DFT results

full-Heusler MgPd2Sb
functional: anisotropic Eliashberg theory in r2SCAN
Tc within anisotropic Migdal-Eliashberg theory at the r2SCAN level: 2.9 K